Calculated properties

Q: What does GGA-PBE give for ZnBi2PbO6 in R3?
A: The volume of the conventional unit cell (hexagonal axes) is 453.1 Å³ and the number of formula units Z is 3.

Task: estimate the r2SCAN+rVV10 result for BiPtTiO6 in C2.
Answer: volume of the conventional unit cell 833.8 Å³ and number of formula units Z 8

Q: What does revPBE give for CaAl2Si2O7(OH)2·H2O in Cmcm?
A: The volume of the conventional unit cell is 715.2 Å³, the number of atoms in the cell is 76 and the volume per atom is 9.410 Å³.

Q: What does r²SCAN give for hexagonal TaB2?
A: The volume of the conventional unit cell (3 atoms) is 27.39 Å³ and the volume per atom is 9.130 Å³.

Task: estimate the GGA-PBEsol result for AuGaS2 in I-42d.
Answer: volume of the conventional unit cell 332.0 Å³ and number of atoms in the cell 16

Q: What does MACE-MPA-0 (machine-learned potential) give for CaGe3Te4 in Pm?
A: The volume of the conventional unit cell is 233.5 Å³, the number of atoms in the cell is 8 and the volume per atom is 29.19 Å³.

Q: What does r2SCAN+rVV10 give for ScOCl in Pmmn?
A: The volume of the conventional unit cell (6 atoms) is 110.4 Å³ and the volume per atom is 18.40 Å³.

Task: estimate the GGA-PBEsol result for YHOS in P2_1/m.
Answer: volume of the conventional unit cell 120.3 Å³ and number of atoms in the cell 8

Q: What does PET-OMAD-S+D3(BJ) (machine-learned potential) give for B7P2As3Sb2 in R3m?
A: The volume of the conventional unit cell (hexagonal axes, 42 atoms) is 580.9 Å³.

Q: What does GGA-PBEsol give for CoPd2Ni5 in Cmmm?
A: The volume of the conventional unit cell is 184.4 Å³ and the number of atoms in the cell is 16.

Q: What does rVV10 give for HfSeS in P2/m?
A: The volume of the conventional unit cell (Z = 2) is 146.0 Å³ and the volume per atom is 24.34 Å³.

Task: estimate the MACE-MPA-0 (machine-learned potential) result for Ga3LuO6 in R3.
Answer: volume of the conventional unit cell (hexagonal axes) 325.2 Å³, number of formula units Z 3 and volume per atom 10.84 Å³

Q: What does r²SCAN give for Sc4RuCu in P4/mmm?
A: The volume of the conventional unit cell is 119.9 Å³, the number of atoms in the cell is 6 and the volume per atom is 19.98 Å³.

Task: estimate the DFT-LDA result for GeSiO4 in Cmmm.
Answer: volume of the conventional unit cell (12 atoms) 101.8 Å³

Q: What does HSE give for ZrSnSiGeO8 in I-4m2?
A: The volume of the conventional unit cell is 268.3 Å³, the number of atoms in the cell is 24 and the volume per atom is 11.18 Å³.

Q: What does r²SCAN give for Cs2SnBrI3 in Immm?
A: The volume of the conventional unit cell (14 atoms) is 696.2 Å³.

Task: estimate the GFN1-xTB (tight binding) result for B2NAs in Amm2 (remark: doubtful: it relaxed to a cell whose proportions differ from the given one's by over 8%).
Answer: volume of the conventional unit cell (Z = 6) 302.6 Å³

Task: estimate the PBE0 result for BaFe2Se3 in Pnma.
Answer: volume of the conventional unit cell 623.8 Å³ and number of atoms in the cell 24

Task: estimate the r2SCAN+rVV10 result for SnPb3Se4 in C2/m.
Answer: volume of the conventional unit cell (32 atoms) 993.4 Å³

Q: What does GGA-PBEsol give for Ti3Cr2N5 in C2/m?
A: The volume of the conventional unit cell is 178.7 Å³ and the number of atoms in the cell is 20.

Task: estimate the GGA-PBEsol result for Nb3Bi in Pm-3n.
Answer: volume of the conventional unit cell 149.7 Å³ and number of formula units Z 2

Task: estimate the GGA-PBEsol result for InSc2Al4N7 in R3m.
Answer: volume of the conventional unit cell (hexagonal axes) 513.1 Å³ and number of atoms in the cell 42

Task: estimate the GGA-PBE result for PbNb2S3 in P-6m2.
Answer: volume of the conventional unit cell (6 atoms) 120.8 Å³

Task: estimate the r²SCAN result for ErCoSn in Pnma.
Answer: volume of the conventional unit cell (Z = 4) 244.8 Å³

Q: What does r2SCAN+rVV10 give for In2SbSe5 in Pm?
A: The volume of the conventional unit cell (Z = 4) is 889.6 Å³.

Q: What does DFT-LDA give for WTi3O8 in Cm?
A: The volume of the conventional unit cell is 264.0 Å³, the number of atoms in the cell is 24 and the volume per atom is 11.00 Å³.

Q: What does r2SCAN+rVV10 give for CuNbSe2 in Pnnm?
A: The volume of the conventional unit cell (16 atoms) is 296.6 Å³.

Task: estimate the GGA-PBEsol result for ordered Hf0.5Ti0.5Se2 in P-4m2.
Answer: volume of the conventional unit cell 130.8 Å³ and number of atoms in the cell 6

Task: estimate the r²SCAN result for Mn4Ga3Ge in I4/mmm.
Answer: volume of the conventional unit cell 226.6 Å³ and number of formula units Z 2

Q: What does PET-MAD-S 1.6 (machine-learned potential) give for Mo6GaSi in Pm-3?
A: The volume of the conventional unit cell (Z = 1) is 119.2 Å³.

Q: What does SevenNet-l3i5 (machine-learned potential) give for cubic BaZrO3?
A: The volume of the conventional unit cell is 77.07 Å³ and the number of atoms in the cell is 5.

Task: estimate the r2SCAN+rVV10 result for ordered SnMgTe0.75Se1.25 in Cmm2.
Answer: volume of the conventional unit cell (32 atoms) 988.9 Å³ and volume per atom 30.90 Å³